First-principles data

With DFT (r2SCAN), we obtain for Ca4Au10In3 (Cmce, No. 64) a ΔE_f of -0.7 eV per atom.

Calculations on Ba6PtAu5 (Cmmm) with DFT (r2SCAN) yield a reflectance at 450 nm of 32 %, a reflectance at 550 nm of 30 %, a reflectance at 633 nm of 31 % and a reflectance at 650 nm of 33 %.